First-principles data

Crystal; Space group; System; Method; Remark; Magnetic moment per atom [μ_B/atom]
MnPt7Si2; I4/mmm; (100) surface, 7.9 Å film; LDA; not the ground state; 0.42